Simulation summary

| crystal | method | remark | result |
|---|---|---|---|
| monolayer MoSSe (S side down) on ZrTe2 | r²SCAN+rVV10 | - | ideal work of separation (unrelaxed) 0.269 J/m^2; sheet-to-surface distance 3.466 Å; contact work function 5.034 eV; vacuum-level shift ΔE_vac upon sheet adsorption -0.715 eV |
| phosphorene monolayer in contact with Au(111) | r²SCAN+rVV10 | - | ideal work of separation (unrelaxed) 0.895 J/m^2; sheet-to-surface distance 2.636 Å; contact work function 5.268 eV; vacuum-level shift ΔE_vac upon sheet adsorption -0.531 eV |
| PbI2 monolayer in contact with PtTe | r²SCAN+rVV10 | - | ideal work of separation (unrelaxed) 0.215 J/m^2; sheet-to-surface distance 3.64 Å; contact work function 4.79 eV; vacuum-level shift ΔE_vac upon sheet adsorption -0.0765 eV |
| monolayer SnSe2 on Al(100) | r²SCAN+rVV10 | the sheet didn't stay whole | ideal work of separation (unrelaxed) 5.140 J/m^2; sheet-to-surface distance 1.663 Å; contact work function 4.365 eV; vacuum-level shift ΔE_vac upon sheet adsorption 0.720 eV |
| monolayer MoTe2 on Fe(110) | r²SCAN+rVV10 | - | ideal work of separation (unrelaxed) 1.464 J/m^2; sheet-to-surface distance 2.461 Å; contact work function 5.003 eV; vacuum-level shift ΔE_vac upon sheet adsorption -0.670 eV |
| monolayer α-In2Se3 (octahedral In down) on Al(111) | r²SCAN+rVV10 | - | ideal work of separation (unrelaxed) 0.782 J/m^2; sheet-to-surface distance 2.58 Å; contact work function 4.08 eV |
| GeS monolayer in contact with Ru(10-11) | r²SCAN+rVV10 | the sheet didn't stay whole | ideal work of separation (unrelaxed) 3.675 J/m^2; sheet-to-surface distance 1.689 Å; contact work function 5.032 eV; vacuum-level shift ΔE_vac upon sheet adsorption -0.852 eV |
| monolayer PtTe2 on WSi2(110) | r²SCAN+rVV10 | - | ideal work of separation (unrelaxed) 1.39 J/m^2; sheet-to-surface distance 2.63 Å; contact work function 4.26 eV |